Computed values

YBe₂B₄O₈(BO₃) (No. 33) / r²SCAN / volume of the conventional unit cell: 738.7 Å³ / number of formula units Z: 4